First-principles data

Calculations on Li5Zn2N3 [R-3m] with r2SCANh yield a net magnetization of 0.00 μB/atom.
With r2SCAN+U, we obtain for BaV2SbO8 [P-3] an elastic stiffness C15 of -1.4 GPa.
With PET-OMat-S (machine-learned potential), we obtain for Pt4Al3In3 [Cm] a V/N of 18.4 Å3/atom.
With r2SCAN+rVV10, we obtain for Ba6SbSe4 [Cmcm] an electron count per formula unit in the interstitial region of 0.17.
With GW (G₀W₀@r2SCAN), we obtain for NiGeO3 [R-3] a computed smallest valence-to-conduction band separation at the same k-point of 4.27 eV, a computed band gap with SOC of 4.26 eV, a Z factor at the valence band edge of 0.70 and a QP weight at the CBM of 0.82.
Calculations on Sc5Mn2C7 [Cmmm] with DFT (r2SCAN) (remark: metallic, and in good metals electrons carry most of the heat) yield a Pugh's ratio B/G of 1.39, a longitudinal speed of sound of 7.76 km s⁻¹, a v_t of 4.70 km s⁻¹, a Debye velocity of 5.20 km s⁻¹, a Debye characteristic temperature of 680 K and an amorphous limit of the lattice thermal conductivity of 1.8 W/(m·K).
Calculations on GeAsS [Pnna] with r2SCAN+rVV10 (remark: without LO-TO splitting) yield a top zone-centre optical mode of 416 cm-1.
With r2SCAN+rVV10, we obtain for Eu3InP3 [Pnma] a L* of 63, an a* (CIELAB colour) of -2, a CIELAB b* of -6 and a CIELAB chroma C* of 6.
With hybrid DFT (HSE06), we obtain for the (010) surface of Ba4GeSiS8 [Pmc21] (ending in Ba over 2 S, from the bulk band edges) a surface ionization potential of 5.19 eV.
Calculations on Ba3AgSbO6 [R-3c] (at 300 K) with DFT (r2SCAN) yield a 50% thermal conductivity accumulation frequency of 39 cm-1 and a 90% thermal conductivity accumulation frequency of 186 cm-1.
Calculations on MnGaB [Cmcm] (double counting: fixed, bands: pbesol, kelvin: 600) with PBEsol+DMFT at 600 K with a fixed double counting yield a proportion of states on the magnetic ions at the poorer edge of the DMFT band gap, defined as 0 if the gap is absent or set by a broad band of 0.00 % and an average long-lived magnetic moment of the Mn atoms from DMFT of 1.55 μ_B.
Calculations on Ti3VMoC5 [Cm] with hybrid DFT (HSE06) yield a formation enthalpy of -0.74 eV atom⁻¹.
Calculations on monoclinic Ga2S3(010)/rhombohedral CuInO2(11-20) with r2SCAN+rVV10 yield a d_min (film–substrate) of 1.90 Å.
With DFT (r2SCAN), we obtain for Au6AlGe2 [C2/m] a density of states at the Fermi energy of 0.33 per eV per atom.
Calculations on VO(SeO3) [P21/c] with r2SCAN+U yield an rms displacement u_rms of V along [100] at T = 298 K of 0.099 Å, a √⟨u_b²⟩ of V at 298 K of 0.069 Å, a √⟨u_c²⟩ of V at 298 K of 0.069 Å, an rms displacement u_rms of Se along [100] at T = 298 K of 0.089 Å, a √⟨u_b²⟩ of Se at 298 K of 0.077 Å and a √⟨u_c²⟩ of Se at 298 K of 0.078 Å.
With r2SCAN shifted to the HSE06 gap + SOC, we obtain for RbKCdPb [Ama2] a computed excess of the optical onset over the energy gap of 0.26 eV, a direct-transition absorption onset at α = 10 × 10⁴ cm⁻¹ of 1.21 eV, an α_direct at λ = 589 nm of 69 per μm and a theoretical maximum power conversion efficiency of a 0.5 μm thick solar cell from direct absorption of 8.5 %.
With DFT (r2SCAN), we obtain for V3CrMn2 [P4/mmm] a volume-specific absorption cross-section σ_abs/V of a small sphere in H₂O (400–700 nm) of 8.2 μm²/μm³ and a volume-specific absorption cross-section σ_abs/V of a small sphere in H₂O (700–1350 nm) of 5.6 μm²/μm³.
With hybrid DFT (HSE06), we obtain for KZnAs [P63/mmc] a computed smallest valence-to-conduction band separation at the same k-point of 1.24 eV.
Calculations on Ca2Fe5B4 [Fmmm] with DFT (r2SCAN) yield a nearest-neighbour Fe–B distance of 1.98 Å and a nearest-neighbour Ca–B distance of 2.80 Å.
Calculations on Mg3AgZn [Pmmn] with DFT (r2SCAN) yield a volume-specific absorption cross-section σ_abs/V of a small sphere in H₂O (400–700 nm) of 9.4 μm²/μm³ and a volume-specific absorption cross-section σ_abs/V of a small sphere in H₂O (700–1350 nm) of 2.7 μm²/μm³.
Calculations on Y4AuGaO [Cmcm] with DFT (r2SCAN) yield a V_zz at the Ga nucleus of -0.36 ×10²¹ V/m², an asymmetry parameter η of the Ga EFG tensor of 0.23, a modulus of the gallium nuclear quadrupole coupling e²Qq/h of 1.48 MHz, a highest ν_NQR(Ga) of 0.747 MHz, a V_zz at the O nucleus of 3.24 ×10²¹ V/m² and an asymmetry parameter η of the O EFG tensor of 0.03.
With DFT (r2SCAN), we obtain for CaMgInSn [Pmmm] an average partial charge on calcium by Bader partitioning of 1.27 e, an average partial charge on magnesium by Bader partitioning of 1.30 e, an average partial charge on indium by Bader partitioning of -1.07 e and an average partial charge on tin by Bader partitioning of -1.50 e.
With DFT (r2SCAN), we obtain for Cd5ZnTe6 [P3m1] a lowest zone-center optical phonon frequency (negative if imaginary) of 19.08 cm-1, an isotropic average of the lattice thermal conductivity tensor at 300 K of 3.906 W/(m·K), a lattice thermal conductivity perpendicular to the c axis at 300 K of 3.958 W/(m·K) and a lattice thermal conductivity (κ_xx + κ_yy + κ_zz)/3 at 300 K with one isotope per element of 3.965 W/(m·K).
Calculations on InGaCuO4 [R3m] with DFT (PBEsol) yield an average DOS within approximately ±0.2 eV of the Fermi level of 0.382 states/eV per atom, an electron spin polarization in an energy window around E_F of -92.93 % and a highest spin magnetic moment among all atomic sites of 0.627 μ_B.